Simulation summary

compound; symmetry; method; result
tetragonal RuCu₃Ti₅; I4̄m2, no. 119; r2SCAN meta-GGA; "cell volume (18 atoms) 302.3 Å³; volume per atom 16.79 Å³"
tetragonal CsKPb₂F₆; I4̄2m, no. 121; r2SCAN meta-GGA; "cell volume 418.8 Å³; number of formula units Z 2"